First-principles data

| Formula | Space group | Functional | Result |
|---|---|---|---|
| ordered AgAlTe1.5Se0.5 | C2 | r2SCAN+rVV10 and r2SCAN | 46 component of the elastic stiffness tensor in Voigt notation -0.9 GPa |
| C18H12N2O4Zn | P-1 | r2SCAN+rVV10 | 11 component of the elastic stiffness tensor in Voigt notation 15.9 GPa; 12 component of the elastic stiffness tensor in Voigt notation 15.8 GPa; 13 component of the elastic stiffness tensor in Voigt notation 22.2 GPa; 22 component of the elastic stiffness tensor in Voigt notation 53.3 GPa; 23 component of the elastic stiffness tensor in Voigt notation 16.2 GPa; 33 component of the elastic stiffness tensor in Voigt notation 47.2 GPa |
| FeTeBr7 | P1 | r2SCAN+U+rVV10 | 44 component of the elastic stiffness tensor in Voigt notation 6.6 GPa; 55 component of the elastic stiffness tensor in Voigt notation 6.7 GPa; 66 component of the elastic stiffness tensor in Voigt notation 7.9 GPa; 14 component of the elastic stiffness tensor in Voigt notation 0.3 GPa; 15 component of the elastic stiffness tensor in Voigt notation -0.8 GPa; 16 component of the elastic stiffness tensor in Voigt notation 1.0 GPa |
| YTa2Ge2 | I4/mmm | DFT-r2SCAN | 11 component of the elastic stiffness tensor in Voigt notation 173 GPa; 12 component of the elastic stiffness tensor in Voigt notation 155 GPa; 13 component of the elastic stiffness tensor in Voigt notation 83.0 GPa; 33 component of the elastic stiffness tensor in Voigt notation 269 GPa; 44 component of the elastic stiffness tensor in Voigt notation 86.5 GPa; 66 component of the elastic stiffness tensor in Voigt notation 112 GPa |
| Nb2S9 | P-1 | r2SCAN+rVV10 | 44 component of the elastic stiffness tensor in Voigt notation 20.6 GPa; 55 component of the elastic stiffness tensor in Voigt notation 17.2 GPa; 66 component of the elastic stiffness tensor in Voigt notation 13.6 GPa; 14 component of the elastic stiffness tensor in Voigt notation 6.3 GPa; 15 component of the elastic stiffness tensor in Voigt notation 8.8 GPa; 16 component of the elastic stiffness tensor in Voigt notation 7.8 GPa |
| Zn5Ga2Al4 | C2/m | DFT-r2SCAN | 46 component of the elastic stiffness tensor in Voigt notation -2.0 GPa |
| MgAg3 | P63/mmc | DFT-r2SCAN | 11 component of the elastic stiffness tensor in Voigt notation 135 GPa; 12 component of the elastic stiffness tensor in Voigt notation 71.6 GPa; 13 component of the elastic stiffness tensor in Voigt notation 56.0 GPa; 33 component of the elastic stiffness tensor in Voigt notation 156 GPa; 44 component of the elastic stiffness tensor in Voigt notation 22.2 GPa |
| CuMoO4 | P-1 | DFT-r2SCAN | 11 component of the elastic stiffness tensor in Voigt notation 240 GPa; 12 component of the elastic stiffness tensor in Voigt notation 49.0 GPa; 13 component of the elastic stiffness tensor in Voigt notation 115 GPa; 22 component of the elastic stiffness tensor in Voigt notation 60.3 GPa; 23 component of the elastic stiffness tensor in Voigt notation 63.9 GPa; 33 component of the elastic stiffness tensor in Voigt notation 228 GPa |